Formula  Symmetry  Case  Functional  Remark  Result
Ba<sub>3</sub>Pt<sub>2</sub>Sn<sub>3</sub>  Cmcm, no. 63  -  r²SCAN  -  bare conduction-electron plasma energy E<sub>p</sub> 2.77 eV; smallest principal Drude plasma energy ħω_p 1.73 eV; energy of the lowest plasmon mode 10.96 eV; percentage of solar radiation absorbed by an opaque slab 51 %; daylight transmittance of a 10 nm film 37 %; bandwidth of hyperbolic dispersion 0.00 eV
MgNp<sub>3</sub>O<sub>12</sub>Tl<sub>2</sub>  C2/m, no. 12  -  r2SCAN shifted to the HSE06 gap  -  static index of refraction (electronic only) 2.08; ε<sub>∞</sub> 4.33; refractive index at 589 nm 2.16; static electronic birefringence 0.080; birefringence at a wavelength of 589 nm 0.128; photon energy at which the direct absorption coefficient reaches 1 μm⁻¹ 2.61 eV
Rh<sub>2</sub>RuZr<sub>5</sub>  Pbam, no. 55  -  r²SCAN  -  real part of the dielectric function at 633 nm -5.0; imaginary permittivity ε″ at 633 nm 26
Sr2SiO4  Fddd  holes  HSE06 + spin-orbit coupling  -  maximum power factor divided by relaxation time at 300 K 17 ×10¹⁰ W/(m K² s); maximum power factor divided by relaxation time at 600 K 22 ×10¹⁰ W/(m K² s); maximum power factor divided by relaxation time at 900 K 24 ×10¹⁰ W/(m K² s)
DySCl  P21/c  -  r2SCAN shifted to the HSE06 gap  4f levels left out  photon energy at which the direct absorption coefficient reaches 1 μm⁻¹ 3.90 eV; theoretical E<sub>onset</sub> − E<sub>g</sub> 0.14 eV; photon energy at which the direct absorption coefficient reaches 10 μm⁻¹ 3.99 eV; direct optical absorption coefficient α at λ = 589 nm 0.00 per μm; maximum theoretical PV efficiency for a 0.5-micrometer-thick absorber (direct absorption only) 0.1 %
B<sub>2</sub>K<sub>2</sub>O<sub>6</sub>U  R-3m, no. 166  -  r2SCAN+U  -  electron occupation of the 3p subshell per potassium atom 6.0; occupied K 3p band center relative to the valence band maximum -14.02 eV; electron occupation of the 6d subshell per uranium atom 1.5; occupied U 6d band center relative to the valence band maximum -5.46 eV; electron occupation of the 5f subshell per uranium atom 2.7; occupied U 5f band center relative to the valence band maximum -1.19 eV
PV<sub>2</sub>  Pnma, no. 62  neutral vanadium vacancy defect (Va<sub>V</sub>), site 4c at 0.14 0.25 0.56, V-rich  r²SCAN  -  unrelaxed defect formation energy 1.68 eV; ΔM<sub>tot</sub> 0.0 μB
AuMgPd<sub>14</sub>  Amm2, no. 38  -  r²SCAN  -  density of states at the Fermi energy including spin-orbit interaction 1.17 per eV per atom
AuBr<sub>6</sub>Cu<sub>2</sub>Rb<sub>2</sub>  C2/m, no. 12  -  r2SCAN+rVV10  -  average Bader charge of Rb 0.86 e; average Bader charge of Cu 0.52 e; average Bader charge of Au 0.38 e; average Bader charge of Br -0.53 e
Hf4N3  R-3m  -  r²SCAN  -  D<sub>calc</sub> 13.55 g/cm3; energy relative to the most stable decomposition products 7 meV atom⁻¹; cohesive energy 7.38 eV atom⁻¹; electronic DOS g(E<sub>F</sub>) 0.29 per eV per atom
Mg<sub>2</sub>N<sub>4</sub>WZn  I-42m, no. 121  -  r²SCAN  -  mean atomic volume 12.6 Å³ per atom
AuHg2GaTe4  I-42m  -  PBEsol+D3(BJ)  doubtful: it includes the strain energy of another functional's geometry  formation energy -0.08 eV atom⁻¹